DFT results

When RbLaO2(0001) deposited on BP(111)A, fit 3 is calculated with r2SCAN+rVV10, the ideal work of separation (W_sep) is 0.295 J/m^2 and the minimum interfacial distance is 3.48 Å. When P63/mmc K3Sb(0001) on P-3m1 SrMg2As2(0001) is calculated with r2SCAN+rVV10, the ideal work of separation (W_sep) is 0.480 J/m^2, the minimum interfacial distance is 2.82 Å and the interfacial dipole shift is -1.70 eV. When Rh(001) on top of Ca-terminated CaSnO3(010) is calculated with r2SCAN+rVV10 (remark: this method failed a lab check: a work of adhesion's change between two substrates), the separation work is 1.29 J/m^2, the work of adhesion (capped at twice the metal surface energy) is 1.29 J/m^2 and the angle of contact is 126 degrees. We ran r2SCAN+rVV10 on La2SiO5(010) deposited on GeS(100) and found that its ideal work of separation (W_sep) is 0.59 J/m^2, its minimum interfacial distance is 1.93 Å and its interfacial dipole shift is -0.66 eV. We ran r2SCAN+rVV10 on LuPd(100) deposited on Zn2V2O7(111) (remark: this method failed a lab check: work of separation) and found that its ideal work of separation (W_sep) is 4.63 J/m^2. We ran r2SCAN+rVV10 on Ru7B3(0001) deposited on CdCl2(0001) (remark: this method failed a lab check: work of separation) and found that its ideal work of separation (W_sep) is 0.782 J/m^2. When P-4m2 Si3Ge(110) [diamond structure (100)] on P4/nmm LaCuOSe(102) is calculated with r2SCAN+rVV10, the ideal work of separation (W_sep) is 0.91 J/m^2, the minimum interfacial distance is 1.68 Å and the interfacial dipole shift is 1.51 eV. When In(110) deposited on Re(0001) is calculated with r2SCAN+rVV10, the ideal work of separation (W_sep) is 2.57 J/m^2, the minimum interfacial distance is 2.81 Å and the contact potential difference is -0.965 eV. We ran r2SCAN+rVV10 on BaNb7O9(001) deposited on IrO2(110) and found that its ideal work of separation (W_sep) is 2.52 J/m^2, its minimum interfacial distance is 1.90 Å and its contact potential difference is -3.23 eV. When Pna21 ZnSiN2(010) on P-43m Cu3TaS4(110) is calculated with r2SCAN+rVV10, the ideal work of separation (W_sep) is 0.877 J/m^2, the minimum interfacial distance is 1.89 Å and the interfacial dipole shift is 0.394 eV. When Bi2Se3(0001) deposited on Y3TaO7(110) is calculated with r2SCAN+rVV10, the ideal work of separation (W_sep) is 0.603 J/m^2, the minimum interfacial distance is 2.07 Å and the interfacial dipole shift is 0.521 eV. When Pbcn Mo2C(101) on Pnma PdGe(011) is calculated with r2SCAN+rVV10, the ideal work of separation (W_sep) is 3.65 J/m^2, the minimum interfacial distance is 2.16 Å and the contact potential difference is -0.643 eV. We ran r2SCAN+rVV10 on InSe(0001) (P63/mmc) deposited on Ge2As2Te5(0001) and found that its ideal work of separation (W_sep) is 0.290 J/m^2, its minimum interfacial distance is 3.90 Å and its interfacial dipole shift is 0.145 eV. When hexagonal CdS(10-10) deposited on SrF2(111) is calculated with r2SCAN+rVV10, the ideal work of separation (W_sep) is 0.563 J/m^2, the minimum interfacial distance is 2.33 Å and the interfacial dipole shift is 0.928 eV. We ran r2SCAN+rVV10 on Pnma Sr2Si(001) on Fm-3m NaCl(100) and found that its ideal work of separation (W_sep) is 0.387 J/m^2, its minimum interfacial distance is 2.99 Å and its interfacial dipole shift is 0.755 eV. When P63/mmc MnSb(10-10) on Fm-3m TiN(100) is calculated with r2SCAN+rVV10, the ideal work of separation (W_sep) is 0.816 J/m^2, the minimum interfacial distance is 2.94 Å and the contact potential difference is 1.87 eV. When I4/mmm Bi2O2Se(112) on Pmn21 AgCd2GaS4(110) is calculated with r2SCAN+rVV10, the ideal work of separation (W_sep) is 0.580 J/m^2, the minimum interfacial distance is 2.31 Å and the interfacial dipole shift is -1.30 eV. When Ta(100) deposited on MgTe2(100) is calculated with r2SCAN+rVV10 (remark: this method failed a lab check: work of separation), the ideal work of separation (W_sep) is 2.81 J/m^2. We ran r2SCAN+rVV10 on KMgF3(110) deposited on Sr3GeO(100) and found that its ideal work of separation (W_sep) is 0.506 J/m^2, its minimum interfacial distance is 2.55 Å and its interfacial dipole shift is -0.327 eV. We ran r2SCAN+rVV10 on Cu3Ge(001) deposited on TiN(100) and found that its ideal work of separation (W_sep) is 1.58 J/m^2, its minimum interfacial distance is 2.03 Å and its contact potential difference is 1.68 eV. We ran r2SCAN+rVV10 on Fmmm Cs2P3(111) on P6322 BaAl2O4(0001) and found that its ideal work of separation (W_sep) is 0.62 J/m^2, its minimum interfacial distance is 2.47 Å and its interfacial dipole shift is -1.07 eV. When ThSe(100) deposited on BaHfN2(001) is calculated with r2SCAN+rVV10 (remark: this method failed a lab check: work of separation), the ideal work of separation (W_sep) is 1.23 J/m^2. When ZrTe(10-11) deposited on Ti9Se2(010) is calculated with r2SCAN+rVV10, the ideal work of separation (W_sep) is 2.11 J/m^2, the minimum interfacial distance is 2.64 Å and the contact potential difference is -0.764 eV. When Fm-3m TiC(100) on P63/mmc Co(0001) is calculated with r2SCAN+rVV10, the ideal work of separation (W_sep) is 3.18 J/m^2, the minimum interfacial distance is 2.08 Å and the contact potential difference is -0.523 eV. We ran r2SCAN+rVV10 on CdTe(110) deposited on GeS(001) and found that its ideal work of separation (W_sep) is 0.21 J/m^2, its minimum interfacial distance is 2.65 Å and its interfacial dipole shift is 0.04 eV. We ran r2SCAN+rVV10 on Pnma LaFeO3(100) on P-43m Cu3TaS4(110) and found that its ideal work of separation (W_sep) is 1.22 J/m^2, its minimum interfacial distance is 1.94 Å and its interfacial dipole shift is -0.27 eV. When P-3m1 La2O2Se(01-11) on Pmn21 Cu2CdGeS4(010) is calculated with r2SCAN+rVV10, the ideal work of separation (W_sep) is 0.48 J/m^2, the minimum interfacial distance is 2.43 Å and the interfacial dipole shift is -0.60 eV. When PtGe2(101) deposited on Er(0001), fit 3 is calculated with r2SCAN+rVV10, the ideal work of separation (W_sep) is 3.58 J/m^2, the minimum interfacial distance is 2.79 Å and the contact potential difference is 1.23 eV. When CoSn2(101) deposited on TiC(100) is calculated with r2SCAN+rVV10, the ideal work of separation (W_sep) is 1.60 J/m^2, the minimum interfacial distance is 1.82 Å and the contact potential difference is -0.231 eV. When LaCuOSe(102) deposited on GaAs(100), fit 2 is calculated with r2SCAN+rVV10, the ideal work of separation (W_sep) is 0.875 J/m^2, the minimum interfacial distance is 1.90 Å and the interfacial dipole shift is -1.04 eV. When Cmcm YGe(010) on Pnma BaCu2S2(100) is calculated with r2SCAN+rVV10 (remark: this method failed a lab check: work of separation), the ideal work of separation (W_sep) is 2.00 J/m^2. When NaCl(100) deposited on Pb2O3(10-1), fit 2 is calculated with r2SCAN+rVV10, the ideal work of separation (W_sep) is 0.375 J/m^2, the minimum interfacial distance is 2.28 Å and the interfacial dipole shift is -0.575 eV.